Simulation summary

YFe5CoNi3Si4 (space group Ima2) was studied in DFT-r2SCAN, where its net magnetic moment equals 0.00 μB per formula unit.
Within DFT-r2SCAN, rhombohedral bismuth aluminum ruthenium oxide Bi2AlRuO6 (space group #148) (remark: another spin order may be lower) is found to have a net magnetic moment of 1.0 μB per formula unit.
CdI2-type titanium ditelluride was studied in DFT (LDA), where its net magnetic moment equals 0.00 μB per formula unit.
triclinic cesium sulfide Cs3S5 (space group #1) was studied in r2SCAN+rVV10, where its net magnetic moment equals 0.00 μB per formula unit.
NaZnAs (space group Pnma) was studied in DFT-HSE06, where its net magnetic moment equals 0.00 μB per formula unit.
Within r2SCAN+rVV10, orthorhombic scandium telluride ScTe2 (space group #71) is found to have a net magnetic moment of 0.00 μB per formula unit.
Within r2SCAN+rVV10, hexagonal LiGeSi2As3 (space group #176) is found to have a net magnetic moment of 0.00 μB per formula unit.
Sr3Ni2Ge4O14 (space group C2) was studied in PBE+U (remark: another spin order may be lower), where its net magnetic moment equals 2.00 μB per formula unit.
Heusler MnCo2Sb (space group Fm-3m) was studied in DFT-PBEsol, where its net magnetic moment equals 5.86 μB per formula unit.
antifluorite potassium hexachloroplatinate(IV) (space group #225) was studied in r2SCAN+rVV10, where its net magnetic moment equals 0.00 μB per formula unit.
tetragonal LiMoIr6 intermetallic (space group #123) was studied in DFT-r2SCAN, where its net magnetic moment equals 0.00 μB per formula unit.
1T-CrTe2 (space group P-3m1) was studied in HSE06+D3 (remark: D3 may have made this false; in its own antiferromagnetic order), where its net magnetic moment equals 0.00 μB per formula unit.
rhombohedral titanium tin arsenide TiSn2As4 (space group #166) was studied in r2SCAN+rVV10, where its net magnetic moment equals 0.00 μB per formula unit.
Within DFT-HSE06, rhombohedral NiCl3 (nickel trichloride) (space group #167) is found to have a net magnetic moment of 1.0 μB per formula unit.
cubic Zr(SeO3)2 (zirconium selenite) (space group #205) was studied in r2SCAN+rVV10, where its net magnetic moment equals 0.00 μB per formula unit.
Within DFT-r2SCAN, Ta2Nb2V7Ge (space group R-3m) is found to have a net magnetic moment of 0.00 μB per formula unit.
orthorhombic SrMgF4 (strontium magnesium fluoride) (space group #36) was studied in r2SCAN+rVV10, where its net magnetic moment equals 0.00 μB per formula unit.
Within r2SCAN+rVV10, Cs2In2IBr5 (space group I4) is found to have a net magnetic moment of 0.00 μB per formula unit.
Within optB86b-vdW, SbTeSe3 (space group P21/m) is found to have a net magnetic moment of 0.00 μB per formula unit.
Within DFT-r2SCAN, monoclinic Sc5Mo intermetallic (space group #8) is found to have a net magnetic moment of 0.00 μB per formula unit.
Within PBEsol+SOC, tetragonal CrPt5 intermetallic (space group #123) is found to have a net magnetic moment of 0.43 μB per formula unit.
Within DFT-r2SCAN, monoclinic NaCrS2 (sodium chromium disulfide) (space group #12) is found to have a net magnetic moment of 0.00 μB per formula unit.
Within DFT-r2SCAN, tetragonal Mn2Pd3 intermetallic (space group #139) is found to have a net magnetic moment of 0.00 μB per formula unit.
Within DFT-PBE, tetragonal RuCu2Co2 intermetallic (space group #139) (remark: another spin order may be lower) is found to have a net magnetic moment of 3.25 μB per formula unit.